Calculated properties

At the r²SCAN level, orthorhombic La2CoPtGe4 (Amm2) shows a mean Bader effective charge Q_B of La of 1.56 e, a mean Bader effective charge Q_B of Co of -0.35 e, a mean Bader effective charge Q_B of Pt of -1.27 e and a mean Bader effective charge Q_B of Ge of -0.37 e. At the r2SCAN + SOC level, electrons in Cs3OCl (Pnma) shows a Seebeck coefficient at 300 K and a carrier concentration of 1e+18 cm⁻³ of -371 μV/K, a Seebeck coefficient at 300 K and a carrier concentration of 1e+19 cm⁻³ of -184 μV/K and a Seebeck coefficient at 300 K and a carrier concentration of 1e+20 cm⁻³ of -57 μV/K. At the r2SCAN+rVV10 level, monoclinic VMoTe4 (Cm) shows an exfoliation energy of 26.5 meV Å⁻², an E_exf of 99 meV per atom, a monolayer density of states at the Fermi level of 0.36 per eV per atom, a vacuum level difference between the two sides of the monolayer of 0.06 eV and a monolayer thickness excluding van der Waals radii of 4.08 angstrom. At the r²SCAN level, orthorhombic La5RhAg2 (Pnma) shows a V/N of 29.9 Å3/atom. At the r2SCAN + SOC level, tetragonal La2MnAgC (P4/mmm) shows a silver orbital moment m_orb for S ∥ c of -0.006 Bohr magnetons and an Ag orbital magnetic moment (spin quantization axis along a) of -0.002 Bohr magnetons. According to r²SCAN, rhombohedral MnFeCo4Ga2 (R-3m) (R-3m order with 50% unlike pairs) has a V/N of 11.6 Å3/atom. According to RPBE, hexagonal Eu9MgB20O41S2 (P6_3/m) (remark: it relaxed far from the starting structure) has a ΔE_f of -2.46 eV/atom. At the r²SCAN level, trigonal ordered SrCd0.5Zn0.5OSe (P3m1) shows a hull distance of 13 meV per atom, a cohesive energy of 4.04 eV/atom and a calculated density of 5.15 g/cm^3.